When the beryllium rhenium nitride BeReN2 [P63/mmc] is calculated with PBEsol, the unit cell volume (8 atoms) is 65.58 Å³.